DFT results

When BaSbS2F (P4/nmm, #129) is calculated with DFT-r2SCAN, the effective mass of electrons is 0.18 m₀.